Task: estimate the PBEsol result for NbW (space group Cmmm).
Answer: unit cell volume (4 atoms) 65.62 Å³

Task: estimate the PBEsol result for PbSiO3 (space group Amm2).
Answer: unit cell volume (Z = 2) 125.4 Å³

Q: What does r2SCAN+rVV10 give for ScIn3S6 (space group R3)?
A: The unit cell volume (hexagonal axes, Z = 3) is 654.6 Å³.

Task: estimate the SG4 result for anatase-type tin dioxide (space group I41/amd).
Answer: unit cell volume 165.4 Å³, number of formula units Z 4 and volume per atom 13.79 Å³

Task: estimate the rVV10 result for KrF3 (space group P21/c).
Answer: unit cell volume 261.9 Å³ and number of formula units Z 4

Q: What does PBE give for CaGe (space group Cmcm)?
A: The unit cell volume (8 atoms) is 201.5 Å³.

Q: What does r2SCAN give for Zr3N2 (space group Immm)?
A: The unit cell volume (Z = 2) is 146.6 Å³ and the volume per atom is 14.66 Å³.

Q: What does PBEsol give for BeSO4 (space group I-4)?
A: The unit cell volume is 142.6 Å³ and the number of formula units Z is 2.

Q: What does HSE06 give for Mg4AuAl (space group I422)?
A: The unit cell volume (Z = 2) is 245.6 Å³.

Q: What does PBE give for KMgSb (space group P4/nmm)?
A: The unit cell volume is 197.7 Å³ and the number of formula units Z is 2.

Q: What does r2SCAN+rVV10 give for TlAgMnTe2 (space group I-4m2)?
A: The unit cell volume is 282.3 Å³ and the number of formula units Z is 2.

Task: estimate the PBE+D3(BJ) result for cadmium chloride (space group P-4m2).
Answer: unit cell volume (Z = 1) 85.84 Å³

Q: What does PBEsol give for AlV(OH)6 (space group P1)?
A: The unit cell volume is 95.90 Å³, the number of atoms in the cell is 14 and the volume per atom is 6.850 Å³.

Task: estimate the r2SCAN result for Ti13Nb3As12 (space group R3).
Answer: unit cell volume (hexagonal axes) 1370 Å³ and number of atoms in the cell 84

Q: What does r2SCAN give for SnGePb4 (space group P-3m1)?
A: The unit cell volume (12 atoms) is 447.7 Å³ and the volume per atom is 37.31 Å³.

Task: estimate the HSE06 result for YNbSe4 (space group I41/a).
Answer: unit cell volume (24 atoms) 628.6 Å³